Calculated properties

Hf2ZrPt3Ni3Zn3 (Imm2)
functional: HSE12s
cell volume V: 365.9 Å³
number of formula units Z: 2
volume per atom: 15.25 Å³

Cu3ZnF8 (P1)
functional: r²SCAN
conventional cell volume: 147.4 Å³
number of formula units Z: 1

cubic BZO
functional: GGA-PBEsol
cell volume V (5 atoms): 73.16 Å³
volume per atom: 14.63 Å³

Mn4GeSe2 (C2/m, No. 12)
functional: r²SCAN
cell volume V: 326.1 Å³
number of atoms in the cell: 14

Al5P2As3 (R3m, No. 160)
functional: SevenNet-l3i5+D3(BJ) (machine-learned potential)
cell volume (hexagonal axes): 648.2 Å³
number of formula units Z: 3

Sr2IrAl (R3m)
functional: r2SCAN+rVV10
cell volume V (hexagonal axes, Z = 3): 391.7 Å³

Fe-Pt-Ni compound Fe2Pt3Ni4 (C2/m, No. 12)
functional: PET-OMat-S (machine-learned potential)
unit-cell volume (18 atoms): 230.1 Å³

K2PdSi5S12 (P4/mbm, No. 127)
functional: r²SCAN
cell volume: 2210 Å³
number of atoms in the cell: 80

Au-Zn compound Au5Zn3 (P4/mmm, No. 123)
functional: HISS
unit-cell volume (8 atoms): 129.3 Å³

CsPbI2Br perovskite (P4/mmm)
functional: PET-MAD-S 1.6 (machine-learned potential)
conventional cell volume (Z = 1): 239.2 Å³

Sr2OS (R-3m, No. 166)
functional: WC
unit cell volume (hexagonal axes): 256.3 Å³
number of formula units Z: 3

hexagonal sodium antimonide
functional: r²SCAN
cell volume V: 232.3 Å³
number of formula units Z: 2

Mn3Ge (manganese germanide) (Fm-3m, No. 225)
functional: r2SCAN+rVV10
remark: doubtful: the cells may be in different spin or electronic states, so their differences needn't come from the stated change
unit cell volume: 220.0 Å³
number of formula units Z: 4

SiSn (P3m1, No. 156)
functional: DFT-LDA
unit-cell volume: 159.1 Å³
number of formula units Z: 3

PbGe7 (lead germanide) (P-4m2, No. 115)
functional: SCAN
cell volume (8 atoms): 197.4 Å³

RuSi2 (ruthenium silicide) (Fm-3m, No. 225)
functional: LAK
unit-cell volume: 181.8 Å³
number of formula units Z: 4

MgTi2TaO6 (magnesium titanium tantalum oxide) (R3, No. 146)
functional: GGA-PBEsol
unit cell volume (hexagonal axes): 316.7 Å³
number of formula units Z: 3

CaBiAsO6 (P312, No. 149)
functional: GGA-PBEsol
unit cell volume: 118.5 Å³
number of formula units Z: 1

TiRuTe (F-43m)
functional: GGA-PBEsol
conventional cell volume (12 atoms): 224.5 Å³

Rb2VF4 (rubidium vanadium fluoride) (I4/mmm, No. 139)
functional: GGA-PBEsol
unit cell volume: 234.2 Å³
number of atoms in the cell: 14
volume per atom: 16.73 Å³

WVGeSi3 (P4mm, No. 99)
functional: GGA-PBEsol
cell volume V (6 atoms): 80.52 Å³

BaSrAg2BiSb (Imm2)
functional: SevenNet-0 (machine-learned potential)
unit cell volume (24 atoms): 767.9 Å³

Ru6Ga5P (ruthenium gallium phosphide) (Immm, No. 71)
functional: GGA-PBEsol
cell volume V (24 atoms): 315.3 Å³

AuInSi (gold indium silicide) (I4mm, No. 107)
functional: GGA-PBEsol
volume of the conventional unit cell: 114.4 Å³
number of formula units Z: 2

strontium selenide (SrSe) (P63/mmc, No. 194)
functional: r²SCAN
unit-cell volume (4 atoms): 125.2 Å³

Cd2TeSe (P-4m2, No. 115)
functional: r²SCAN
volume of the unit cell (4 atoms): 127.8 Å³

pyrochlore lead pyrotantalate (Fd-3m, No. 227)
functional: GGA-PBE
conventional cell volume: 1266 Å³
number of atoms in the cell: 88

Cr2Be3B (chromium beryllium boride) (P63/mmc, No. 194)
functional: GGA-PBEsol
cell volume (12 atoms): 96.12 Å³

Li-Tb-Ir compound LiTb3Ir2 (P-3m1, No. 164)
functional: r²SCAN
unit cell volume: 247.9 Å³
number of atoms in the cell: 12

CdZnSi2O6 (R3, No. 146)
functional: SevenNet-l3i5 (machine-learned potential)
unit-cell volume (hexagonal axes, 30 atoms): 318.1 Å³
volume per atom: 10.60 Å³

Ru-Ni compound Ru3Ni (P-6m2, No. 187)
functional: GGA-PBE
unit cell volume: 52.79 Å³
number of formula units Z: 1

Pt-Ag compound Pt6Ag5 (C2/m, No. 12)
functional: GGA-PBEsol
cell volume (Z = 2): 343.7 Å³